{"formula": "Ti2TaPt5", "sg": "Ibam", "xc": "r2SCAN", "L*": 77, "CIELAB a*": 1, "b* coordinate in CIELAB colour space": -2, "chroma (C*ab)": 3}
{"formula": "RbCN", "sg": "Pmmn", "xc": "revPBE0", "volume per atom [A^3/atom]": 28.5}
{"formula": "Nb2VO4", "sg": "Pnnm", "xc": "r2SCAN+U", "maximum local magnetic moment [μ_B]": 2.16, "ferromagnetic stabilization energy relative to the lowest competing magnetic order [meV per magnetic atom]": -157.6}
{"formula": "La2MgIrO6", "sg": "R-3", "xc": "r2SCAN", "solar energy absorption of an opaque layer [%]": 84, "luminous transmittance of a 10 nm thick film [%]": 89, "avg. Im ε_inter for λ from 800 to 2500 nm": 1.8}
{"formula": "SrPdAuGe2", "sg": "I-4m2", "xc": "r2SCAN", "imaginary dielectric function ε2 (interband only) at 0.5 eV": 42, "imaginary dielectric function ε2 (interband only) at 0.75 eV": 20, "imaginary dielectric function ε2 (interband only) at 1 eV": 12, "imaginary dielectric function ε2 (interband only) at 1.25 eV": 12, "imaginary dielectric function ε2 (interband only) at 1.5 eV": 10, "imaginary dielectric function ε2 (interband only) at 2 eV": 9.5}
{"formula": "TaNb3AsBi3", "sg": "Pmm2", "case": "[010] axis strained uniaxially by +1.2%", "xc": "HISS", "theoretical band-gap energy [eV]": 0.00}
{"formula": "Sr4AuZn3", "sg": "Pmm2", "xc": "r2SCAN", "N(EF) including spin-orbit coupling [per eV per atom]": 0.74}
{"formula": "YNbN2", "sg": "P63/mmc", "case": "+4.5% biaxial strain in the (0001) plane", "xc": "PET-OMAD-S (machine-learned potential)", "remark": "without LO-TO splitting", "highest optical phonon frequency at Γ [cm-1]": 603}
{"formula": "CdZn4S3Te2", "sg": "R3m", "xc": "HISS", "Debye temperature derived from elastic moduli [K]": 270.1}
{"formula": "Ti2MoSb", "sg": "P4/mmm", "xc": "optB88-vdW", "lowest ω_opt(Γ) (< 0 if imaginary) [cm-1]": 116.5}
{"formula": "TlBa2Cd2V3O12", "sg": "I41/acd", "xc": "r2SCAN", "volume per atom [A^3/atom]": 15.3}
{"formula": "LuFe6Sn6", "sg": "P6/mmm", "xc": "r2SCAN", "E_f [eV atom⁻¹]": -0.06}
{"formula": "Ni3Fe(PO4)4", "sg": "Pm", "xc": "r2SCAN+U", "Fe atomic magnetic moment μ(Fe) [μ_B]": 3.94}
{"formula": "LiIrSn4", "sg": "I4/mcm", "xc": "PBEsol+DMFT at 600 K with a fixed double counting, paramagnetic", "theoretical paramagnetic-phase band gap from dynamical mean-field theory [eV]": 0.0, "correlation-induced mass enhancement calculated with DMFT": 1.03, "linear specific-heat coefficient γ (DMFT, per f.u.) [mJ/(mol K²)]": 3.9, "maximum root-mean-square z component of the instantaneous local moment in DMFT [μ_B]": 1.24, "max. long-lived local moment mz (DMFT, PM phase) [μ_B]": 0.07}
{"formula": "Pb4CdSTe4", "sg": "R-3m", "case": "[1-100] axis strained uniaxially by +3%", "xc": "r2SCAN", "volume per atom [A^3/atom]": 32.0}
{"formula": "C9H10N3O9Sm", "sg": "P-1", "xc": "r2SCAN+rVV10", "CBM effective mass [mₑ]": 7.20}
{"formula": "LaZn12", "sg": "I4/mmm", "xc": "r2SCAN", "free-carrier plasma energy without interband screening [eV]": 5.49, "minimum Drude plasma frequency over polarization directions [eV]": 4.75, "lowest plasmon energy ħω_pl [eV]": 12.32, "quasi-static Q_LSPR (−ε1/ε2) at 633 nm": 0.26, "solar energy absorption of an opaque layer [%]": 30, "luminous transmittance of a 10 nm thick film [%]": 10}
{"formula": "γ′-Pt3Al", "xc": "HISS+SOC", "density of states within about 0.2 eV of the Fermi energy [states/eV per atom]": 0.473, "Fermi-surface average of vF [10⁵ m/s]": 4.253}
{"formula": "amorphous Y70Al11Zr10Hf9 oxynitride with 12% N", "xc": "r2SCAN+rVV10", "remark": "a learned potential made the glass; this method failed its lab check; its conductivities tend to be low", "AF thermal conductivity at 600 K [W/m·K]": 1.00}
{"formula": "CaAu2", "sg": "Imma", "xc": "PET-OMat-S (machine-learned potential)", "E_f [eV atom⁻¹]": -0.73}
{"formula": "Mg2In2Se5", "sg": "P-3m1", "case": "indium-on-magnesium antisite", "xc": "HSE06", "(+/0) defect level above the top of the valence band [eV]": 1.43, "(+/0) defect level below the bottom of the conduction band [eV]": 0.01}
{"formula": "Mn5Ga", "sg": "Cmmm", "xc": "PBEsol+SOC", "magnetization M [μB/atom]": 0.57}
{"formula": "BaRh2SnGe", "sg": "I4mm", "xc": "r2SCAN", "N(EF) including spin-orbit coupling [per eV per atom]": 0.25}
{"formula": "Ni2InAs", "sg": "Pbcm", "xc": "r2SCAN", "size of the As NMR quadrupolar coupling CQ [MHz]": 40.6, "max. NQR freq. (As) [MHz]": 20.9}
{"formula": "non-crystalline Al0.82Si0.12Hf0.06O0.636N0.636", "xc": "r2SCAN+rVV10", "remark": "a learned potential made the glass", "mass per unit volume [g/cm³]": 3.63}
{"formula": "Ni2Mn2Th5N9", "sg": "Immm", "case": "(019) surface", "xc": "r2SCAN+rVV10", "electron work function [eV]": 3.55}
{"formula": "Mo5SiP2", "sg": "Immm", "xc": "r2SCAN", "Drude plasma energy ħΩ_p [eV]": 3.36, "rms electron group velocity at EF [×10⁵ m/s]": 3.27, "ρ0λ product [×10⁻¹⁶ Ω m²]": 15.4, "smallest intraband plasma frequency [eV]": 2.31, "largest principal value of ωp [eV]": 3.96, "resistivity × MFP along the best axis [×10⁻¹⁶ Ω m²]": 12.2}
{"formula": "K4In2Si8O21", "sg": "P21/c", "xc": "r2SCAN", "E_above_hull [meV per atom]": 0.0, "E_coh [eV atom⁻¹]": 5.75, "theoretical density [g/cm³]": 3.09}
{"formula": "Y8As3Se5", "sg": "R-3m", "xc": "r2SCAN", "free-carrier plasma energy without interband screening [eV]": 4.27, "minimum Drude plasma frequency over polarization directions [eV]": 4.07, "lowest plasmon energy ħω_pl [eV]": 1.93, "width of the transparency window above the plasmon [eV]": 0.00, "solar energy absorption of an opaque layer [%]": 47, "luminous transmittance of a 10 nm thick film [%]": 83}
{"formula": "MnFeSi", "sg": "Pnma", "xc": "r2SCAN with spin–orbit coupling", "magneto-crystalline anisotropy energy density K_MCA [MJ/m³]": 0.76, "magnetocrystalline anisotropy (MCA) [meV per magnetic atom]": 0.087, "magnetocrystalline anisotropy field μ₀H_A [T]": 1.2, "dimensionless magnetic hardness (κ)": 0.61, "upper bound on (BH)_max [kJ/m³]": 508, "spin magnetisation [T]": 1.60}
{"formula": "CoMoN2", "sg": "P63mc", "xc": "r2SCAN", "remark": "doubtful", "volume per atom [A^3/atom]": 10.3}
{"formula": "C10H9BrN2O3", "sg": "P-1", "xc": "r2SCAN+rVV10", "energy separation ΔE to the next valence band [eV]": 0.34}